| formula | symmetry | method | remark | volume [Å^3/atom] |
|---|---|---|---|---|
| FeCu2 | P21/m, No. 11 | EAM (force field) | not the ground state | 12 |